Calculated properties

Compound; Space group; Method; Result
YTiSn; P4/nmm; DFT (r2SCAN); "ε_2 at 0.5 eV excluding the intraband (Drude) term 16; ε_2 at 0.75 eV excluding the intraband (Drude) term 16; ε_2 at 1 eV excluding the intraband (Drude) term 20; ε_2 at 1.25 eV excluding the intraband (Drude) term 23; ε_2 at 1.5 eV excluding the intraband (Drude) term 17; ε_2 at 2 eV excluding the intraband (Drude) term 17"
In4LaScY2; R-3m, rhombohedral; DFT (r2SCAN); "ε_2 at 0.5 eV excluding the intraband (Drude) term 21; ε_2 at 0.75 eV excluding the intraband (Drude) term 33; ε_2 at 1 eV excluding the intraband (Drude) term 40; ε_2 at 1.25 eV excluding the intraband (Drude) term 37; ε_2 at 1.5 eV excluding the intraband (Drude) term 35; ε_2 at 2 eV excluding the intraband (Drude) term 22"
P5SSc6; C2/m, monoclinic; DFT (r2SCAN); "ε_2 at 3 eV excluding the intraband (Drude) term 11; ε_2 at 5 eV excluding the intraband (Drude) term 9.3"
Au2Ca6Ga; Fmmm, orthorhombic; DFT (r2SCAN); "ε_2 at 0.5 eV excluding the intraband (Drude) term 128; ε_2 at 0.75 eV excluding the intraband (Drude) term 41; ε_2 at 1 eV excluding the intraband (Drude) term 20; ε_2 at 1.25 eV excluding the intraband (Drude) term 15; ε_2 at 1.5 eV excluding the intraband (Drude) term 15; ε_2 at 2 eV excluding the intraband (Drude) term 7.5"
Mg3Sn2Zn; Ibam, orthorhombic; DFT (r2SCAN); "ε_2 at 3 eV excluding the intraband (Drude) term 21; ε_2 at 5 eV excluding the intraband (Drude) term 3.5"
La2PtRhZn4; Amm2, orthorhombic; DFT (r2SCAN); "ε_2 at 0.5 eV excluding the intraband (Drude) term 49; ε_2 at 0.75 eV excluding the intraband (Drude) term 34; ε_2 at 1 eV excluding the intraband (Drude) term 27; ε_2 at 1.25 eV excluding the intraband (Drude) term 24; ε_2 at 1.5 eV excluding the intraband (Drude) term 21; ε_2 at 2 eV excluding the intraband (Drude) term 17"
Cu3PtSc4; P4/mmm, tetragonal; DFT (r2SCAN); "ε_2 at 3 eV excluding the intraband (Drude) term 5.9; ε_2 at 5 eV excluding the intraband (Drude) term 10"
Ir3O8Ru; Immm, orthorhombic; DFT (r2SCAN); "ε_2 at 0.5 eV excluding the intraband (Drude) term 38; ε_2 at 0.75 eV excluding the intraband (Drude) term 17; ε_2 at 1 eV excluding the intraband (Drude) term 13; ε_2 at 1.25 eV excluding the intraband (Drude) term 11; ε_2 at 1.5 eV excluding the intraband (Drude) term 9.9; ε_2 at 2 eV excluding the intraband (Drude) term 4.0"
InLaMgSn; Pmmm, orthorhombic; DFT (r2SCAN); "ε_2 at 0.5 eV excluding the intraband (Drude) term 46; ε_2 at 0.75 eV excluding the intraband (Drude) term 31; ε_2 at 1 eV excluding the intraband (Drude) term 31; ε_2 at 1.25 eV excluding the intraband (Drude) term 32; ε_2 at 1.5 eV excluding the intraband (Drude) term 30; ε_2 at 2 eV excluding the intraband (Drude) term 18"
Al8GaRh2; C2/m, monoclinic; DFT (r2SCAN); "ε_2 at 3 eV excluding the intraband (Drude) term 24; ε_2 at 5 eV excluding the intraband (Drude) term 8.6"
Au5Ga2Sr2; P4/mmm, tetragonal; DFT (r2SCAN); "ε_2 at 3 eV excluding the intraband (Drude) term 8.7; ε_2 at 5 eV excluding the intraband (Drude) term 4.2"
Sc6CSb2; Fm-3m; DFT (r2SCAN); "ε_2 at 0.5 eV excluding the intraband (Drude) term 76; ε_2 at 0.75 eV excluding the intraband (Drude) term 39; ε_2 at 1 eV excluding the intraband (Drude) term 25; ε_2 at 1.25 eV excluding the intraband (Drude) term 17; ε_2 at 1.5 eV excluding the intraband (Drude) term 13; ε_2 at 2 eV excluding the intraband (Drude) term 8.8"
YScRuPt; P4mm; DFT (r2SCAN); "ε_2 at 0.5 eV excluding the intraband (Drude) term 94; ε_2 at 0.75 eV excluding the intraband (Drude) term 74; ε_2 at 1 eV excluding the intraband (Drude) term 53; ε_2 at 1.25 eV excluding the intraband (Drude) term 36; ε_2 at 1.5 eV excluding the intraband (Drude) term 21; ε_2 at 2 eV excluding the intraband (Drude) term 15"
TmCo4B; P6/mmm; DFT (r2SCAN); "ε_2 at 3 eV excluding the intraband (Drude) term 14; ε_2 at 5 eV excluding the intraband (Drude) term 6.8"
La2Pt4ZnSb3; P-4m2; DFT (r2SCAN); "ε_2 at 3 eV excluding the intraband (Drude) term 11; ε_2 at 5 eV excluding the intraband (Drude) term 8.1"
TaRuIrGa; I-4m2; DFT (r2SCAN); "ε_2 at 3 eV excluding the intraband (Drude) term 28; ε_2 at 5 eV excluding the intraband (Drude) term 15"